[r2SCAN + spin-orbit coupling] CoNi3Ti4 [Pmma]: orbital moment per Co atom (M ∥ a) = 0.044 Bohr magnetons
[r2SCAN + spin-orbit coupling] Co10Mn4Si5V [R-3m]: orbital moment of V for c-axis magnetisation = 0.008 Bohr magnetons, orbital moment per V atom (M ∥ a) = 0.007 Bohr magnetons